Calculations on PtAu2Hg [Cmm2] with r2SCAN yield a volume of the unit cell (Z = 2) of 141.5 Å³ and a volume per atom of 17.68 Å³.
Calculations on ordered Hf0.25Ti0.75Si [Pmmm] with PET-MAD-S 1.6 (machine-learned potential) yield a conventional cell volume of 121.8 Å³, a number of atoms in the cell of 8 and a volume per atom of 15.22 Å³.
With PBEsol, we obtain for lead tin mercury sulfide (Pb2Sn2HgS5) [R3m] a cell volume (hexagonal axes) of 713.0 Å³, a number of atoms in the cell of 30 and a volume per atom of 23.77 Å³.
Calculations on wurtzite GaN [P6_3mc] with GFN1-xTB (tight binding) yield a unit cell volume (4 atoms) of 51.84 Å³.
Calculations on CuPt3AlSn3Te4 [P1] with rev-vdW-DF2 yield a conventional cell volume of 275.5 Å³ and a number of formula units Z of 1.
With r2SCAN, we obtain for intermetallic MoSn4 [I-42m] a unit cell volume of 241.3 Å³, a number of atoms in the cell of 10 and a volume per atom of 24.13 Å³.
With r²SCAN+D3(BJ), we obtain for SiSe2 [Ibam] (remark: doubtful: it relaxed to a cell whose proportions differ from the given one's by over 8%) a cell volume of 336.2 Å³ and a number of formula units Z of 4.
Calculations on chalcopyrite-type BeSiP2 with PBEsol yield a cell volume of 263.9 Å³ and a number of atoms in the cell of 16.
Calculations on alpha-B [R-3m] with r²SCAN+rVV10 yield a unit cell volume (hexagonal axes, 36 atoms) of 259.6 Å³.
With SOGGA, we obtain for intermetallic CsKIn2Pb2 [P4mm] a conventional cell volume of 218.1 Å³ and a number of formula units Z of 1.
With r2SCAN, we obtain for TaMo2C2 [Pbcn] a cell volume of 477.2 Å³ and a number of atoms in the cell of 40.
Calculations on sodium selenide (NaSe) [P6_3/mmc] with PBEsol yield a volume of the unit cell of 198.1 Å³, a number of atoms in the cell of 8 and a volume per atom of 24.76 Å³.
Calculations on intermetallic Mo5Pt4 [I4/mmm] with MEAM (force field) yield a volume of the unit cell (Z = 2) of 269.4 Å³.
Calculations on Nb2PdTe4 [C2/m] with PET-MAD-S 1.6 (machine-learned potential) yield a cell volume V of 339.0 Å³, a number of formula units Z of 2 and a volume per atom of 24.21 Å³.
With PET-MAD-S 1.6 (machine-learned potential), we obtain for In4BSb5 [R-3m] a cell volume V (hexagonal axes) of 764.3 Å³ and a number of atoms in the cell of 30.
Calculations on lithium vanadium fluoride (LiVF6) [Fm-3m] with PET-MAD-S 1.6 (machine-learned potential) yield a cell volume of 435.1 Å³ and a number of formula units Z of 4.